DFT results

According to r2SCAN, Ba2HoCu3O6 in P4/mmm, no. 123 has a hole mass (in the ab plane) of 2.1 m_e. According to HSE06 with spin–orbit coupling, electrons in Sr3P6O6N8 in P-3 has a Seebeck coefficient at 300 K (doping 1e+18 per cm³) of -441 μV/K, a Seebeck coefficient at 300 K (doping 1e+19 per cm³) of -248 μV/K, a Seebeck coefficient at 300 K (doping 1e+20 per cm³) of -92 μV/K and a Seebeck coefficient at 300 K (doping 1e+21 per cm³) of -53 μV/K. At the r2SCAN level, Co3Sn7 in Im-3m, no. 229 shows a theoretical band gap with spin-orbit coupling of 0.00 eV. At the HSE06 with spin–orbit coupling level, hole carriers in MgBeSe2 in Cm, no. 8 shows a Seebeck coefficient at 600 K (doping 1e+18 per cm³) of 612 μV/K, a Seebeck coefficient at 600 K (doping 1e+19 per cm³) of 416 μV/K, a Seebeck coefficient at 600 K (doping 1e+20 per cm³) of 233 μV/K and a Seebeck coefficient at 600 K (doping 1e+21 per cm³) of 100 μV/K. According to r²SCAN with spin–orbit coupling, MnFe2Rh9 in P4/mmm, no. 123 has a spin magnetisation of 0.36 T. According to r2SCAN, Dy2Mo3Si4 in P21/c has a plasma frequency of 1.52 eV, a rms Fermi velocity of 2.22 ×10⁵ m/s, a resistivity times mean free path of 52.8 ×10⁻¹⁶ Ω m², a lowest plasma frequency of 1.40 eV, a highest plasma frequency of 1.62 eV and a resistivity times mean free path along best axis of 47.0 ×10⁻¹⁶ Ω m². At the BEEF-vdW level, Ta4Cr3 in P6/mmm shows a density of states within about 0.2 eV of the Fermi level of 0.805 states/eV per atom, a shear modulus (Hill average) of 81.54 GPa, a Young's modulus (Hill average) of 217.7 GPa, an elastic constant C11 of 344.5 GPa, an elastic constant C12 of 191.2 GPa and an elastic constant C13 of 134.4 GPa. At the r2SCAN level, AmPdH3 in Pm-3m, no. 221 shows a formation energy of -0.50 eV per atom.